First-principles data

1. tetragonal AgCu₂TaSe₄ in P4̄2m, tetragonal, W_Ta defect: r2SCAN+rVV10 with HSE06 band edges (+/0) defect level above the top of the valence band 1.28 eV, (+/0) defect level below the bottom of the conduction band 1.03 eV, (0/-) defect level above the top of the valence band 2.11 eV, (0/-) defect level below the bottom of the conduction band 0.20 eV
2. cubic Ba₂InZrO₆ in Fm3̄m, cubic: r2SCAN meta-GGA logarithmic volume derivative of the magnetic moment 0.41, bulk modulus of elasticity 126 GPa
3. rhombohedral In₂O₃: HSE06 hybrid DFT theoretical energy gap 2.76 eV [experiment: band gap 3.0 eV (corundum type, approximate)]
4. Sc2Co21B6 in Fm-3m: r2SCAN meta-GGA highest phonon frequency ω_max 565 cm⁻¹, arithmetic mean of the phonon frequencies 269 cm⁻¹, Debye temp. (from avg. phonon frequency) 517 K, largest phonon band gap 135 cm⁻¹, zero-point energy 50.1 meV per atom, specific heat at constant volume at 298 K 0.444 J/(g K)
5. tetragonal LaHO in P4/nmm, tetragonal: HSE06 hybrid DFT theoretical minimum vertical gap between the valence and conduction bands 3.69 eV, theoretical Eg (with SOC) 3.41 eV
6. cubic ordered Ga₀.₈₇₅Al₀.₁₂₅P in F4̄3m, cubic, Gaᵢ defect: r2SCAN with HSE06 band edges (remark: further charges may be stable) no. of unpaired e⁻ (charge +3) 0.00, no. of unpaired e⁻ (charge +2) 1, no. of unpaired e⁻ (charge +1) 0.00
7. rhombohedral ZnAlSbTe in R3m, rhombohedral, Vac_Al defect, at the defect's most favorable μ limit: r2SCAN+rVV10 with HSE06 band edges (remark: further charges may be stable) E_form (EF at midgap) 1.82 eV
8. tetragonal CoRh₂Pt in I4̄m2, tetragonal: DFT (PBEsol) N(E) within ~0.2 eV of EF 1.376 states/eV per atom, mean Fermi speed 3.139 10⁵ m/s, spin polarization P close to the Fermi level -14.43 %, largest local magnetic moment (spin contribution) 1.797 Bohr magnetons
9. Ti2ReB2 in P4/mbm: r2SCAN meta-GGA net spin moment 0.00 μ_B/atom
10. cubic HfO₂(111) covered by trigonal Ag₂F(011̄1): r2SCAN+rVV10 shortest nearest-neighbour distance across the interface 2.05 Å, interface dipole -0.48 eV
11. hexagonal CaMgSn in P6₃mc, hexagonal: PET-OMAD-S (machine-learned potential) wavenumber of the lowest-lying optical phonon at the Brillouin zone centre (negative if imaginary) 84.51 cm⁻¹
12. rhombohedral LaCoH₆ in R3̄m, rhombohedral, -1.5% biaxial (0001) strain at constant perpendicular cell length: DFT-LDA theoretical direct gap Eg,dir 1.724 eV
13. triclinic SrBi₂B₄O₁₀ in P1̄, triclinic, p-type carriers: r2SCAN + spin-orbit coupling S (300 K, doping 1e+18 cm⁻³) 706 uV/K, S (300 K, doping 1e+19 cm⁻³) 507 uV/K, S (300 K, doping 1e+20 cm⁻³) 309 uV/K, S (300 K, doping 1e+21 cm⁻³) 107 uV/K
14. monoclinic RbV₃O₈ in P2₁/m, monoclinic, free carriers (electrons): r2SCAN + spin-orbit coupling S (300 K, doping 1e+18 cm⁻³) -652 uV/K, S (300 K, doping 1e+19 cm⁻³) -454 uV/K, S (300 K, doping 1e+20 cm⁻³) -256 uV/K, S (300 K, doping 1e+21 cm⁻³) -73 uV/K
15. InAgGeTe4 in No. 82, Pr at the Ag position: HSE06 hybrid DFT (remark: further charges may be stable; 4f levels left out) (2+/+) defect level above the top of the valence band 0.84 eV, (2+/+) defect level below the bottom of the conduction band 0.50 eV
16. monoclinic SnGe₂O₆ in C2/c, monoclinic: r2SCAN meta-GGA mean Sn Bader volume 10.2 Å³, mean Ge Bader volume 7.4 Å³, mean O Bader volume 15.5 Å³